Computed values

Within r2SCAN, the (101) surface of ScNb2Al4 (I4/mmm) (ending in half a plane of Sc over Nb) is found to have a work function of 3.5 eV. Within r2SCAN, a (100)-oriented SrSi6 surface (Cmcm, No. 63) (SrSi6 termination above SrSi6) is found to have a work function of 3.8 eV. a (0001)-oriented AuBaP surface (P63/mmc, No. 194) (a half layer of Ba termination above AuP) was studied in r2SCAN+rVV10, where its work function equals 1.8 eV. Within PBEsol, a (100)-oriented AlCo2YC surface (Cmcm, No. 63) (5.7 Å thick film) is found to have a work function of 4.3 eV. Within r2SCAN, a (112)-oriented AlMnPt2 surface (I4/mmm, No. 139) is found to have a work function of 4.8 eV. Within r2SCAN, a (112)-oriented Co2TiB4 surface (Immm, No. 71) (without spin polarization) is found to have a work function of 4.9 eV. a (10-1)-oriented IrLa4Se2S surface (P2/m, No. 10) (La2IrSe termination above La2SeS) was studied in r2SCAN+rVV10, where its work function equals 3.1 eV. a (112)-oriented Pt2FeTi surface (I4/mmm, No. 139) was studied in r2SCAN, where its work function equals 4.6 eV. Within r2SCAN, a (112)-oriented In2PdRhMg2 surface (P-4m2, No. 115) is found to have a work function of 4.1 eV. The (101) surface of LaRhIn5 (P4/mmm) (ending in In over In and RhIn) was studied in r2SCAN, where its work function equals 4.1 eV. Within r2SCAN, a (001)-oriented IrMgBr6 surface (C2, No. 5) is found to have a work function of 6.7 eV. a (041)-oriented In2CuPd5 surface (Pbam, No. 55) was studied in r2SCAN, where its work function equals 4.6 eV. Within LDA, a (10-10)-oriented beta-Cr2N surface (4.1 Å thick film) is found to have a work function of 4.1 eV. When Cr2N (P-31m) is measured, the work function is 3.45 eV (film, ion-plasma coating, glow-discharge cleaned, contact potential difference). a (103)-oriented Pd2BaSb2 surface (P4/nmm, No. 129) was studied in r2SCAN, where its work function equals 3.7 eV. a (11-22)-oriented Ta5Si3N surface (P63/mcm, No. 193) was studied in r2SCAN, where its work function equals 4.3 eV. Within r2SCAN, a (111)-oriented InPt2Sc surface (Fm-3m, No. 225) (Pt termination above Sc) is found to have a work function of 4.5 eV.